First-principles data

Hf4C3 (space group C2/c, no. 15) by r2SCAN => mean surface energy of the equilibrium shape 2.12 J/m², share of the equilibrium shape on its main form of face 59 %, flatness of the equilibrium shape 1.025, elongation of the equilibrium shape 1.01, sphericity of the equilibrium shape 0.84, formation energy of a 5 nm particle -0.721 eV per atom
FeRuSb4 (space group P2/m, no. 10) by r2SCAN => log moment slope with log volume 5.35, hydrostatic bulk modulus 86.8 GPa